Within r2SCAN+rVV10 with HSE06 band edges, P63/mmc WSe2(0001) on Pm-3m CsAu(110) is found to have a valence band discontinuity ΔEv (positive if higher in the film) of -0.95 eV and a conduction band discontinuity ΔEc (positive if higher in the film) of -0.60 eV.
Within r2SCAN+rVV10 with HSE06 band edges, the scheelite-type SrZnF4(001)/monoclinic As2Te3(001) heterojunction is found to have a valence band discontinuity ΔEv (positive if higher in the film) of -5.24 eV and a conduction band discontinuity ΔEc (positive if higher in the film) of 1.75 eV.
Within hybrid DFT (HSE06), I-42d CuAlS2(103) on I-42d CuInS2(103) (remark: not checked against measurements) is found to have a valence band discontinuity ΔEv (positive if higher in the film) of -0.29 eV and a conduction band discontinuity ΔEc (positive if higher in the film) of 1.65 eV.
Pna21 MgSiN2(010) on P-3m1 La2O3(01-11) was studied in r2SCAN+rVV10 with HSE06 band edges, where its valence band discontinuity ΔEv (positive if higher in the film) equals 0.694 eV and its conduction band discontinuity ΔEc (positive if higher in the film) equals 1.01 eV.